## CsSrSb (P4/nmm)
HSE06+D3 results
total magnetization: 0.00 μB per formula unit

## LuNi3Sn2 (No. 189)
r2SCAN meta-GGA results
total magnetization: 0.00 μB per formula unit

## Cu2CdHfTe4 (I-42m)
HSEsol results
total magnetization: 0.00 μB per formula unit

## NaCeS2 (No. 166)
r2SCAN meta-GGA results
remark: the magnetic order is undecided
total magnetization: 1.0 μB per formula unit